DFT results

PdPtRu2Te8 in P-1 | r2SCAN+rVV10 | rigidity modulus 50 GPa | tensile modulus 130 GPa
CaCu2ZnGa in Imm2 | r2SCAN meta-GGA | rigidity modulus 16.3 GPa | tensile modulus 45.7 GPa | Poisson's ratio 0.40 | crystallographic density Dx 5.74 g cm⁻³ | bulk modulus of elasticity 74.9 GPa | A^U 3.5
Lu5 N6 Y1 in C2/m | r2SCAN meta-GGA | rigidity modulus 150 GPa | tensile modulus 353 GPa
C1 P1 Ti3 in Cmcm | r2SCAN meta-GGA | rigidity modulus 124 GPa | tensile modulus 303 GPa | Poisson's ratio 0.23 | crystallographic density Dx 4.75 g cm⁻³ | bulk modulus of elasticity 183 GPa | A^U 0.35